DFT results

According to r²SCAN, Si on Hf's site next to Sr on Hf's site in HfO2 (space group Pca21) (remark: the host may rearrange around Si_Hf–Sr_Hf(0)) has a metastable (0/−) charge transition level above the VBM of 0.88 eV.
According to r²SCAN+U+rVV10, orthorhombic Br₄Cl₂Cs₂V (space group Fmmm) has an effective density of states at the valence band edge at 300 K of 9.8e+19 cm⁻³, a spacing between the uppermost valence band and the next one of like spin of 0.21 eV and an absolute VBM↑–VBM↓ separation of 0.00 eV.
According to r²SCAN, hexagonal Ge₃IrLa₂(101̄1) (space group P6/mmm) has a specific surface energy of 1.16 J/m2.
At the r²SCAN+SOC level, monoclinic C₁₂H₁₀MnN₄O₁₀ (space group C2/c) shows a MAE density of 0.025 MJ/m³ and a magnetic anisotropy energy (MAE) of 0.053 meV per magnetic atom.